- Ta$_{2}$B in I4/mcm, (101)-oriented surface: r²SCAN surface energy 3.4 J/m²
- RuO2 in P42/mnm, (100) surface, 8.9 Å film: SevenNet-0 (machine-learned potential) surface energy 1.4 J/m²
- ScYN$_{2}$ in P4/mmm, (110)-oriented surface, 9.5 Å thin film: WC (remark: doubtful: it includes the strain energy of another functional's geometry) surface energy 1.1 J/m²
- FeB-type HfSi in Pnma, (100) surface, 3.5 Å film: PBE surface energy 2.4 J/m²
- Fe$_{3}$Mn$_{2}$ in C2/m, (100)-oriented surface, 3.5 Å thin film: LDA (remark: doubtful) surface energy 3.8 J/m²
- Au, (111)-oriented surface: r²SCAN surface energy 0.9 J/m² [experiment: Au (fcc, Fm-3m): mean surface energy 1.4 J/m² (solid surface tension)]
- AlGaAs$_{2}$ in P3m1, (11$\bar{2}$0)-oriented surface, 10.0 Å thin film: PBE (remark: doubtful: it includes the strain energy of another functional's geometry) surface energy 0.6 J/m²
- Co$_{5}$Ru in C2/m, (100)-oriented surface, 18.3 Å thin film: PBEsol surface energy 2.6 J/m²